When tetragonal Cu2Ir (I4/mmm, no. 139) is calculated with GGA-PBEsol, the unit-cell volume is 74.36 Å³ and the number of formula units Z is 2.
We ran r²SCAN on cubic ZrNi6O8 (Fm-3m, no. 225) and found that its unit-cell volume (Z = 4) is 705.0 Å³ and its volume per atom is 11.75 Å³.
We ran GGA-PBEsol on trigonal CSi2 (P3m1, no. 156) and found that its unit-cell volume is 147.6 Å³, its number of formula units Z is 4 and its volume per atom is 12.30 Å³.
We ran r²SCAN on monoclinic Pu2YF8 (C2/m, no. 12) and found that its unit-cell volume is 371.1 Å³ and its number of atoms in the cell is 22.